Calculated properties

With r2SCAN+rVV10, we obtain for melt-quenched amorphous S44Te35Ge21 (remark: a learned potential made the glass; the alloy has partly unmixed; this method failed its lab check; its conductivities tend to be low) a 100 K thermal conductivity by the Allen-Feldman (AF) method of 0.127 W/mK, a 150 K thermal conductivity by the Allen-Feldman (AF) method of 0.138 W/mK, a 200 K thermal conductivity by the Allen-Feldman (AF) method of 0.143 W/mK, a 250 K thermal conductivity by the Allen-Feldman (AF) method of 0.147 W/mK, a 400 K thermal conductivity by the Allen-Feldman (AF) method of 0.151 W/mK and a 500 K thermal conductivity by the Allen-Feldman (AF) method of 0.152 W/mK.